* L21 MnCo2Sb: DFT-PBE unit-cell volume (16 atoms) 218.0 Å³, volume per atom 13.62 Å³
* orthorhombic Ca3SSe2 [Immm, no. 71]: PET-OMAD-S (machine-learned potential) volume of the conventional unit cell (12 atoms) 291.0 Å³
* rhombohedral Co4PtMn3 [R3m, no. 160]: MACE-MPA-0 (machine-learned potential) conventional cell volume (hexagonal axes, 24 atoms) 292.3 Å³, volume per atom 12.18 Å³
* hexagonal LaInGa [P-6m2, no. 187]: PET-OMat-S (machine-learned potential) conventional cell volume (Z = 1) 81.00 Å³, volume per atom 27.00 Å³
* In3GaTe2Se2 [Cm]: DFT (LDA) volume of the conventional unit cell 488.3 Å³, number of atoms in the cell 16
* monoclinic NaLiBe2F6 [C2/c, no. 15]: DFT (r2SCAN) conventional cell volume 437.6 Å³, number of formula units Z 4
* Hf3TcNi2Sb3 [P3m1]: DFT (r2SCAN) unit-cell volume (9 atoms) 176.7 Å³
* monoclinic Ce3Co2Zn2 [C2/m, no. 12]: PET-OMat-S (machine-learned potential) volume of the conventional unit cell (14 atoms) 291.5 Å³
* orthorhombic TmPdGe [Imm2, no. 44]: DFT (r2SCAN) volume of the conventional unit cell 673.9 Å³, number of formula units Z 12
* tetragonal KOsSi [P4/nmm, no. 129]: optB86b-vdW unit cell volume (Z = 2) 137.1 Å³, volume per atom 22.85 Å³
* hexagonal Y6GaAs2 [P-62m, no. 189]: r2SCAN+rVV10 cell volume (9 atoms) 228.0 Å³
* rhombohedral KZn4P3 [R-3m, no. 166]: DFT-PBEsol volume of the conventional unit cell (hexagonal axes) 466.9 Å³, number of atoms in the cell 24, volume per atom 19.45 Å³
* orthorhombic AuSc3O6 [Pbca, no. 61]: DFT (r2SCAN) unit cell volume (Z = 8) 991.2 Å³
* RbKNaSb [F-43m]: WC volume of the unit cell 545.3 Å³, number of atoms in the cell 16
* L12 Ni3Au: DFT (r2SCAN) unit cell volume (4 atoms) 49.18 Å³
* orthorhombic RuAl5 [Pmmm, no. 47]: DFT (r2SCAN) unit cell volume (Z = 1) 89.31 Å³, volume per atom 14.88 Å³
* tetragonal NaLuMo2O8 [I-4, no. 82]: DFT (r2SCAN) volume of the unit cell 293.8 Å³, number of formula units Z 2, volume per atom 12.24 Å³
* cubic Zr3ZnC [Pm-3m, no. 221]: DFT-PBEsol unit cell volume (5 atoms) 89.30 Å³, volume per atom 17.86 Å³
* cubic K [Im-3m, no. 229]: PBE+D3(BJ) cell volume V (2 atoms) 137.6 Å³, volume per atom 68.81 Å³
* cubic GeTe: DFT (LDA) unit cell volume 201.6 Å³, number of atoms in the cell 8, volume per atom 25.21 Å³
* orthorhombic MoWGe2Si2 [Cmmm, no. 65]: DFT (r2SCAN) cell volume 170.7 Å³, number of formula units Z 2, volume per atom 14.23 Å³
* orthorhombic Te2MoO9 [Cmmm, no. 65]: SevenNet-l3i5 (machine-learned potential) unit cell volume (Z = 2) 363.3 Å³
* Pd2Cu [P63/mmc]: PET-OMAD-S (machine-learned potential) volume of the unit cell 81.69 Å³, number of atoms in the cell 6
* trigonal La3O2S [P-3m1, no. 164]: DFT-PBEsol cell volume (Z = 1) 113.6 Å³